Task: estimate the r²SCAN result for the Sc-Ni-Rh-Sn compound Sc3Ni2RhSn3 [P-62m].
Answer: cell volume V 162.4 Å³ and number of formula units Z 1